Calculated properties

When V5Mo4Co (P4/mmm) is calculated with r2SCAN, the distance between the nearest vanadium and cobalt atoms is 2.57 Å and the distance between the nearest vanadium and molybdenum atoms is 2.62 Å.

We ran r2SCAN on monoclinic Sc2FeGeSi (#12) and found that its distance between the nearest iron and silicon atoms is 2.29 Å, its distance between the nearest iron and germanium atoms is 2.48 Å, its distance between the nearest scandium and silicon atoms is 2.75 Å and its distance between the nearest scandium and germanium atoms is 2.76 Å.

When La12Co5Sn (Immm) is calculated with r2SCAN, the distance between the nearest lanthanum and cobalt atoms is 2.51 Å and the distance between the nearest lanthanum and tin atoms is 3.54 Å.

We ran r2SCAN on monoclinic Na5HfAs3 (#14) and found that its distance between the nearest hafnium and arsenic atoms is 2.56 Å and its distance between the nearest sodium and arsenic atoms is 2.93 Å.

We ran r2SCAN+rVV10 on monoclinic BaZrZnAs3 (#11) and found that its distance between the nearest zinc and arsenic atoms is 2.46 Å, its distance between the nearest zirconium and arsenic atoms is 2.69 Å and its distance between the nearest barium and arsenic atoms is 3.24 Å.

When TlBaPaS4 (I4mm) is calculated with r2SCAN+rVV10, the distance between the nearest protactinium and sulfur atoms is 2.54 Å, the distance between the nearest thallium and sulfur atoms is 2.97 Å and the distance between the nearest barium and sulfur atoms is 3.06 Å.

When monoclinic InVTe3 (#11) is calculated with r2SCAN+rVV10, the distance between the nearest vanadium and tellurium atoms is 2.61 Å and the distance between the nearest indium and tellurium atoms is 2.75 Å.

We ran r2SCAN+rVV10 on C10H16CuIN4S2 (C2/c) and found that its distance between the nearest hydrogen and carbon atoms is 1.08 Å, its distance between the nearest nitrogen and carbon atoms is 1.36 Å, its distance between the nearest carbon and sulfur atoms is 1.71 Å, its distance between the nearest copper and sulfur atoms is 2.20 Å and its distance between the nearest copper and iodine atoms is 2.55 Å.

We ran r2SCAN+U on triclinic Cu2MnAsO6 (#1) and found that its distance between the nearest arsenic and oxygen atoms is 1.78 Å, its distance between the nearest manganese and oxygen atoms is 1.85 Å and its distance between the nearest copper and oxygen atoms is 1.95 Å.

When tetragonal Y2Sc4Ge3O2 (#139) is calculated with r2SCAN, the distance between the nearest scandium and oxygen atoms is 2.15 Å, the distance between the nearest yttrium and oxygen atoms is 2.40 Å and the distance between the nearest scandium and germanium atoms is 2.79 Å.

When monoclinic RbH2AsO3Se (#8) is calculated with r2SCAN, the distance between the nearest hydrogen and oxygen atoms is 1.01 Å, the distance between the nearest arsenic and oxygen atoms is 1.68 Å, the distance between the nearest arsenic and selenium atoms is 2.23 Å and the distance between the nearest rubidium and oxygen atoms is 3.07 Å.

We ran r2SCAN on cubic Fe3CuN (#221) and found that its distance between the nearest iron and nitrogen atoms is 1.89 Å and its distance between the nearest iron and copper atoms is 2.68 Å.

We ran r2SCAN on hexagonal PdCu6Sn (#187) and found that its shortest Cu–Cu distance is 2.52 Å, its distance between the nearest copper and tin atoms is 2.66 Å and its distance between the nearest palladium and copper atoms is 2.66 Å.

When triclinic Pr2Ge2O7 (#1) is calculated with r2SCAN, the distance between the nearest germanium and oxygen atoms is 1.71 Å and the distance between the nearest praseodymium and oxygen atoms is 2.33 Å.

When orthorhombic NiPt5Cu6 (#71) is calculated with r2SCAN, the distance between the nearest platinum and copper atoms is 2.55 Å and the distance between the nearest nickel and copper atoms is 2.61 Å.

When triclinic SrCa2SbO6 (#1) is calculated with r2SCAN, the distance between the nearest antimony and oxygen atoms is 1.96 Å, the distance between the nearest calcium and oxygen atoms is 2.26 Å and the distance between the nearest strontium and oxygen atoms is 2.39 Å.

When hexagonal HfSb (#194) is calculated with r2SCAN, the distance between the nearest hafnium and antimony atoms is 2.92 Å.

We ran r2SCAN on tetragonal Mg5Rh2AgBi2 (#127) and found that its distance between the nearest magnesium and rhodium atoms is 2.60 Å, its distance between the nearest rhodium and bismuth atoms is 2.84 Å and its distance between the nearest magnesium and silver atoms is 2.89 Å.

We ran r2SCAN on triclinic Ni2Zn13 (#2) and found that its shortest Zn–Zn distance is 2.48 Å and its distance between the nearest nickel and zinc atoms is 2.52 Å.

We ran r2SCAN+U on triclinic AgCu5F12 (#2) and found that its distance between the nearest copper and fluorine atoms is 1.89 Å and its distance between the nearest silver and fluorine atoms is 2.07 Å.

We ran r2SCAN+rVV10 on monoclinic C6H10Cl4CuN8 (#14) and found that its distance between the nearest carbon and hydrogen atoms is 1.08 Å, its shortest N–N distance is 1.29 Å, its distance between the nearest carbon and nitrogen atoms is 1.32 Å, its distance between the nearest carbon and chlorine atoms is 1.79 Å, its distance between the nearest copper and nitrogen atoms is 1.97 Å and its distance between the nearest copper and chlorine atoms is 2.31 Å.

We ran r2SCAN on TlBa2F8 (Imm2) and found that its distance between the nearest thallium and fluorine atoms is 2.16 Å, its shortest F–F distance is 2.58 Å and its distance between the nearest barium and fluorine atoms is 2.66 Å.

When Nb2Pd9Bi (P4/mmm) is calculated with r2SCAN, the distance between the nearest niobium and palladium atoms is 2.68 Å, the shortest Pd–Pd distance is 2.75 Å and the distance between the nearest palladium and bismuth atoms is 2.81 Å.

When triclinic C14H20BClFeOSn (#2) is calculated with r2SCAN+rVV10, the distance between the nearest hydrogen and carbon atoms is 1.08 Å, the distance between the nearest boron and oxygen atoms is 1.39 Å, the shortest C–C distance is 1.42 Å, the distance between the nearest iron and carbon atoms is 2.03 Å, the distance between the nearest tin and carbon atoms is 2.12 Å and the distance between the nearest tin and chlorine atoms is 2.47 Å.

When Cs3BaMg2F9 (P-3m1) is calculated with r2SCAN, the distance between the nearest magnesium and fluorine atoms is 1.99 Å, the distance between the nearest barium and fluorine atoms is 2.54 Å and the distance between the nearest cesium and fluorine atoms is 3.06 Å.

When triclinic C20H36N6NiS2 (#2) is calculated with r2SCAN+rVV10, the distance between the nearest nitrogen and hydrogen atoms is 1.04 Å, the distance between the nearest hydrogen and carbon atoms is 1.09 Å, the distance between the nearest nitrogen and carbon atoms is 1.18 Å, the distance between the nearest carbon and sulfur atoms is 1.63 Å and the distance between the nearest nitrogen and nickel atoms is 1.90 Å.

We ran r2SCAN+rVV10 on SrIn2SnBi2 (Pmc21) and found that its distance between the nearest tin and bismuth atoms is 3.01 Å, its distance between the nearest indium and bismuth atoms is 3.07 Å, its shortest In–In distance is 3.30 Å and its distance between the nearest strontium and bismuth atoms is 3.38 Å.

When Nb3V2Ru (Cmmm) is calculated with r2SCAN, the distance between the nearest niobium and ruthenium atoms is 2.73 Å and the distance between the nearest niobium and vanadium atoms is 2.73 Å.

When LaMg10Ag2 (Fmmm) is calculated with r2SCAN, the shortest Ag–Ag distance is 2.85 Å, the shortest Mg–Mg distance is 2.85 Å, the distance between the nearest magnesium and silver atoms is 2.86 Å and the distance between the nearest lanthanum and magnesium atoms is 3.55 Å.

We ran r2SCAN on tetragonal KNb4O5F (#123) and found that its distance between the nearest niobium and oxygen atoms is 2.08 Å, its distance between the nearest niobium and fluorine atoms is 2.20 Å and its distance between the nearest potassium and fluorine atoms is 2.94 Å.

When rhombohedral MgIn2I6 (#146) is calculated with r2SCAN+rVV10, the distance between the nearest magnesium and iodine atoms is 2.92 Å and the distance between the nearest indium and iodine atoms is 2.94 Å.

We ran r2SCAN on trigonal MoAlSi (#153) and found that its distance between the nearest aluminum and silicon atoms is 2.57 Å and its distance between the nearest molybdenum and silicon atoms is 2.58 Å.